compound & symmetry & theory & result \\
\hline
LiPb$_2$O$_6$I & Fm$\bar{3}$m, cubic & MACE-MPA-0 (machine-learned potential) & unit cell volume 531.3 Å³; number of formula units Z 4; volume per atom 13.28 Å³ \\
Ga2Al2AsP2Sb & Cmm2 & r²SCAN & cell volume V 368.5 Å³; number of formula units Z 2 \\
Ba2CrF6 & Cmce & GGA-PBEsol & cell volume V 558.7 Å³; number of formula units Z 4 \\
Ba$_2$Zr$_6$BCl$_{17}$ & I4/m, tetragonal & MACE-MPA-0+D3(BJ) (machine-learned potential) & unit cell volume (Z = 2) 1313 Å³ \\
ordered RuTe$_{0.5}$Se$_{1.5}$ & P2$_1$, monoclinic & PET-OMat-S (machine-learned potential) & volume of the unit cell 229.6 Å³; number of atoms in the cell 12; volume per atom 19.13 Å³ \\
Ta4MoC4 & I4/m & r²SCAN & unit cell volume (Z = 2) 214.1 Å³ \\
TaVO$_5$ & I4mm, tetragonal & CHGNet 0.3.0 (machine-learned potential) & volume of the conventional unit cell (14 atoms) 245.7 Å³ \\
TiMo$_4$Ge$_3$ & I4/mmm, tetragonal & BEEF-vdW & cell volume 248.2 Å³; number of atoms in the cell 16; volume per atom 15.51 Å³ \\